Within DFT-r2SCAN, Ti3Ru4Sn [Pmmm, no. 47] is found to have a states at Fermi level with spin-orbit coupling of 0.13 per eV per atom.
P-3m1 BaMg2Sb2(0001) on P63/m Ca5P3O12F(0001) was studied in r²SCAN+rVV10 with HSE06 band edges, where its valence offset (film less substrate) equals 4.44 eV and its conduction offset (film less substrate) equals -1.94 eV.
Within DFT-r2SCAN, CeBi2Cu2O4S2 [I4/mmm] is found to have a states at the Fermi level of 0.46 per eV per atom.
Ba2GaHP4O14 [P-1] was studied in DFT-r2SCAN, where its energy of formation equals -2.60 eV per atom.
Within LAK, anti-ReO3 copper nitride is found to have an energy of formation of 0.18 eV per atom. As measured, it has a formation enthalpy of 74.4 kJ/mol (D0_9, 298.15 K).
Within DFT-PBEsol, SrPd2Sb [R-3m, no. 166] is found to have an energy of formation of -0.73 eV per atom.
C10H12MnN2O6 [C2/c, no. 15] was studied in r²SCAN+rVV10, where its nearest neighbours (N–H) equals 1.02 Å, its nearest neighbours (H–C) equals 1.09 Å, its nearest neighbours (C–O) equals 1.25 Å and its nearest neighbours (Mn–O) equals 2.15 Å.
Within DFT-r2SCAN, MgCu5In2 [P4/mmm, no. 123] is found to have an absorption of a small sphere in water (400 to 700 nm) of 17 μm²/μm³ and an absorption of a small sphere in water (700 to 1350 nm) of 4.6 μm²/μm³.
Within r²SCAN + spin-orbit coupling, Ti2Mn5AlB2 [P4/mbm, no. 127] is found to have a spin magnetisation of 0.88 T.
Within DFT-r2SCAN, SrCu2Sn2Bi4 [Cmmm, no. 65] is found to have a density of 8.59 g/cm³, an energy above competing phases of 167 meV/atom, a cohesive energy of 2.87 eV/atom and a states at Fermi level of 0.41 per eV per atom.
GeAs4Te7 [P-3m1] was studied in DFT-HSE06, where its calculated band gap equals 0.51 eV.
Within r²SCAN shifted to the HSE06 gap, PdGaTeO6 [C2/c, no. 15] is found to have a refractive index at 589 nm (at 23° from a) of 3.27, a refractive index at 589 nm (along b) of 3.66 and a refractive index at 589 nm (at 21° from c) of 4.22.
Recoil-free γ-ray resonance absorption by ruthenium-99 in Fr2NaRuF6 [Fm-3m, no. 225] was studied in DFT-r2SCAN, where its isomer shift against Ru metal (Ru) equals -0.78 mm/s, its quadrupole coupling (Ru) equals -1.82 mm/s, its field gradient Vzz (Ru) equals -23.5 ×10²¹ V/m² and its field gradient's asymmetry (Ru) equals 0.00.
Within r²SCAN+rVV10, TaReO6 [P2_1/m, no. 11] is found to have a shear modulus of 80 GPa and a Young's modulus of 158 GPa.
Within a dielectric-dependent hybrid + spin-orbit coupling, LaAl0.75Sc0.25O3/SrHf0.25Ge0.75O3 on LaAl0.75Sc0.25O3(001) (remark: this method failed a lab check: barrier for electrons) is found to have an electron barrier from the first layer into the second of -1.353 eV.
Arsenic-site carbon (CAs) in AlAs (aluminum arsenide) was studied in DFT-HSE06, where its transition level above valence band (0/-1) equals 0.10 eV and its transition level below conduction band (0/-1) equals 2.00 eV.